Computed values

We ran r2SCAN on Tl4Nb4O13 (#160) and found that its cell volume V (hexagonal axes) is 905.3 Å³ and its number of formula units Z is 3.